Computed values

Formula & Functional & Volume of the conventional unit cell [Å³] & Number of formula units Z \\
\hline
type-I clathrate Ba$_{4}$Au$_{3}$Ge$_{20}$ & B3LYP & 1355 & 2 \\